{"formula": "rhombohedral BiCd2SbI4", "sg": "R3m", "xc": "r²SCAN+rVV10", "magnetic moment per formula unit [μB]": 0.00}
{"formula": "trigonal La3Ga5MnO14", "sg": "P321", "xc": "DFT-r2SCAN", "remark": "other calculations of this phase find no net moment", "total magnetic moment [μB/formula unit]": 3.0}
{"formula": "GaVSe4", "sg": "P21212", "xc": "DFT-PBEsol", "total spin moment [μB/formula unit]": 0.46}
{"formula": "MnCo2Sn", "sg": "Fm-3m", "xc": "r²SCAN+SOC", "net magnetic moment [μB per formula unit]": 5.23}
{"formula": "orthorhombic NaCaMnO4", "sg": "Cmcm", "xc": "r²SCAN+U", "magnetic moment [μB per formula unit]": 0.00}
{"formula": "orthorhombic germanium nitride", "sg": "Fddd", "xc": "DFT-r2SCAN", "total spin moment per formula unit [μB]": 0.00}
{"formula": "trigonal CaCuNiF6", "sg": "P-31c", "xc": "PBE+U", "remark": "another spin order may be lower", "net magnetic moment [μB per formula unit]": 3.00}
{"formula": "cubic LiRh2Al", "sg": "Fm-3m", "xc": "DFT-r2SCAN", "net magnetic moment [μB/formula unit]": 0.00}
{"formula": "SrAl4O7", "sg": "C2/c", "xc": "r²SCAN+rVV10", "total spin moment per formula unit [μB]": 0.00}
{"formula": "cubic La6Co12PdZn4", "sg": "Im-3m", "xc": "DFT-PBE", "remark": "another spin order may be lower", "net magnetic moment [μB/formula unit]": 10.28}
{"formula": "tetragonal Co2Au4Al2Si", "sg": "I4/mmm", "xc": "DFT-r2SCAN", "remark": "the magnetic order is undecided", "net magnetic moment [μB per formula unit]": 1.29}
{"formula": "FeSn", "sg": "Cmmm", "xc": "MS-B86bl", "remark": "another spin order may be lower", "net moment [μB/formula unit]": 1.98}
{"formula": "monoclinic Na3CuMn2Te4", "sg": "Cm", "xc": "DFT-r2SCAN", "net magnetic moment [μB per formula unit]": 0.00}
{"formula": "trigonal KNaNpCl6", "sg": "P-31c", "xc": "r²SCAN+rVV10", "magnetic moment [μB per formula unit]": 3.00}
{"formula": "orthorhombic Cs2Au3", "sg": "Immm", "xc": "rev-vdW-DF2", "total spin moment [μB per formula unit]": 0.00}
{"formula": "trigonal NaLiF2", "sg": "P3m1", "xc": "r²SCAN+rVV10", "net magnetic moment [μB per formula unit]": 0.00}